First-principles data

a learned potential, harmonic, at constant volume, on a structure that the potential relaxed and DFT didn't predicts that ordered KBr0.5Cl0.5 [#36] has a harmonic heat capacity at 298 K by a learned potential of 48.6 J/(mol K).

PBEsol, harmonic, at constant volume predicts that Cu2N2IBr [#31] has a harmonic heat capacity at 298 K by PBEsol of 132.6 J/(mol K).

PET-OMAD-S (machine-learned potential) predicts that PbSb2O6-type strontium metaantimonate (SrSb2O6) has a lowest optical phonon at the zone centre (negative if imaginary) of 119.2 cm⁻¹, a mean linear thermal expansion coefficient at 300 K of 5.463 10⁻⁶/K, a mean Grüneisen parameter at 300 K of 0.615, a heat capacity at constant pressure at 300 K of 171.63 J/(mol K) and an entropy at 298.15 K of 183.96 J/(mol K).

DFT-PBEsol gives Cd2ZnTe3 [I-4m2] a lowest optical phonon at the zone centre (negative if imaginary) of 37.18 cm⁻¹, a mean linear thermal expansion coefficient at 300 K of 6.412 10⁻⁶/K, a mean Grüneisen parameter at 300 K of 0.673, a heat capacity at constant pressure at 300 K of 146.16 J/(mol K) and an entropy at 298.15 K of 272.58 J/(mol K).

PBEsol, quasi-harmonic to first order, at constant pressure predicts that Gd2Ir5Be2Sn [#127] has a heat capacity at constant pressure at 300 K by PBEsol of 231 J/(mol K).

Experimentally, RbBr (Fm-3m) has a linear thermal expansion coefficient of 37.43 10⁻⁶/K (NaCl structure, 298 K, X-ray camera), a Grüneisen parameter of 1.47 (300 K), a heat capacity of 52.84 J/(mol K) (298 K) and a standard entropy of 110 J/(mol K) (298 K). DFT-PBE gives B1 rubidium bromide (RbBr) a mean linear thermal expansion coefficient at 300 K of 44.06 10⁻⁶/K, a mean Grüneisen parameter at 300 K of 1.654, a heat capacity at constant pressure at 300 K of 52.72 J/(mol K) and an entropy at 298.15 K of 111.52 J/(mol K).

PET-MAD, harmonic (on a structure that the potential relaxed and DFT didn't) gives NaLaO2 (sodium lanthanum oxide) [#141] a ratio of the lowest phonon gap's upper edge to its lower (1 if there is no gap) by a learned potential of 1, a zero-point energy by a learned potential of 42.3 meV per atom, a vibrational entropy at 298 K by a learned potential of 110.8 J/(mol K) and a harmonic heat capacity at 298 K by a learned potential of 88.8 J/(mol K).

Experiment gives TaC (Fm-3m) a linear thermal expansion coefficient of 6.5 10⁻⁶/K (face centered cubic, 293 to 2473 K), a heat capacity of 36.4 J/(mol K) and a standard entropy of 10.1 cal/(mol K) (298 K). DFT-PBEsol gives cubic tantalum carbide (TaC) a mean linear thermal expansion coefficient at 300 K of 5.156 10⁻⁶/K, a mean Grüneisen parameter at 300 K of 1.913, a heat capacity at constant pressure at 300 K of 37.28 J/(mol K) and an entropy at 298.15 K of 40.74 J/(mol K).